1T-ZrTe<sub>2</sub> [P-3m1], holes / r²SCAN+SOC (remark: The undoped crystal's own electrons and holes change the coefficient by 10 μV/K or more up to 10²⁰ per cm³ at 300 K, up to 10²¹ at 600 K and up to 10²¹ at 900 K, and the second set's often at heavier doping and lower temperature too. Those values, of which some even have their sign reversed, hang on the overlap, and on giving electrons and holes the same relaxation time. r2SCAN can close a real gap. HSE06 gives these bands no gap) / thermopower at 900 K for a doping level of 1e+18 cm⁻³: -35 μV K⁻¹ / thermopower at 900 K for a doping level of 1e+19 cm⁻³: -34 μV K⁻¹ / thermopower at 900 K for a doping level of 1e+20 cm⁻³: -31 μV K⁻¹ / thermopower at 900 K for a doping level of 1e+21 cm⁻³: 12 μV K⁻¹
Ba10(PO4)6S [P-3], electrons / r²SCAN+SOC / thermopower at 900 K for a doping level of 1e+18 cm⁻³: -664 μV K⁻¹ / thermopower at 900 K for a doping level of 1e+19 cm⁻³: -465 μV K⁻¹ / thermopower at 900 K for a doping level of 1e+20 cm⁻³: -268 μV K⁻¹ / thermopower at 900 K for a doping level of 1e+21 cm⁻³: -61 μV K⁻¹